## In6MoO12 in #148
r2SCAN results
unit cell volume (hexagonal axes): 700.5 Å³
number of formula units Z: 3

## copper(II) selenate in #20
r2SCAN results
unit cell volume: 335.8 Å³
number of atoms in the cell: 24

## zirconium tungstate in #198
rev-vdW-DF2 results
unit cell volume: 789.8 Å³
number of atoms in the cell: 44

## MoZn4In7Sn4Sb16 in #81
r2SCAN+rVV10 results
unit cell volume (Z = 1): 1044 Å³
volume per atom: 32.64 Å³

## L12 Ni3Ge in #221
r2SCAN results
unit cell volume (Z = 1): 44.08 Å³
volume per atom: 11.02 Å³

## irarsite (IrAsS) in #198
r2SCAN+D3(BJ) results
unit cell volume (Z = 4): 193.6 Å³

## Ag2Au4In in Cm
PBEsol results
unit cell volume: 243.7 Å³
number of atoms in the cell: 14

## Ti2HfC3 in #71
r2SCAN results
unit cell volume: 131.6 Å³
number of atoms in the cell: 12

## WHf2S5Te in #156
HSE06+D3(BJ) results
unit cell volume: 180.2 Å³
number of atoms in the cell: 9
volume per atom: 20.02 Å³

## cesium thallium trichloride in #221
PBEsol results
unit cell volume: 161.8 Å³
number of atoms in the cell: 5

## NiRu3Si8 in #221
SevenNet-0 (machine-learned potential) results
unit cell volume: 177.6 Å³
number of atoms in the cell: 12
volume per atom: 14.80 Å³

## C12H18Cd3N12O2S4 in #2
r2SCAN+rVV10 results
unit cell volume (Z = 1): 571.2 Å³
volume per atom: 11.20 Å³

## barium hexafluoridorhodate(IV) in #166
PBEsol results
unit cell volume (hexagonal axes): 340.8 Å³
number of atoms in the cell: 24

## tetragonal zircon BiVO4 in I41/amd
HSE06+D3 results
unit cell volume: 334.8 Å³
number of atoms in the cell: 24
volume per atom: 13.95 Å³

## Ba3CaAu2 in #12
r2SCAN results
unit cell volume: 1029 Å³
number of atoms in the cell: 24

## Ga3PAs2 in #8
GFN1-xTB (tight binding) results
unit cell volume: 563.2 Å³
number of formula units Z: 4

## Al2B6N5P3 in P3m1
PET-OMAD-S (machine-learned potential) results
unit cell volume (16 atoms): 147.7 Å³

## Ho2Fe2Si2C in C2/m
r2SCAN+rVV10 results
unit cell volume: 213.2 Å³
number of formula units Z: 2
volume per atom: 15.23 Å³

## Mg7RhMo16O32 in #121
r2SCAN+U results
unit cell volume: 1364 Å³
number of formula units Z: 2

## HfSnPtTe6 in #8
PBEsol results
unit cell volume: 511.8 Å³
number of atoms in the cell: 18

## LaRh2Ga2 in #129
r2SCAN+rVV10 results
unit cell volume: 186.1 Å³
number of formula units Z: 2
volume per atom: 18.61 Å³

## Cr3SnP in P-421m
PBEsol results
remark: doubtful
unit cell volume: 146.3 Å³
number of atoms in the cell: 10

## ZnHgSSe in #160
MACE-MPA-0+D3(BJ) (machine-learned potential) results
unit cell volume (hexagonal axes, 12 atoms): 292.2 Å³

## YNi4SnAl2 in C2/m
HSE06 results
unit cell volume (Z = 2): 245.9 Å³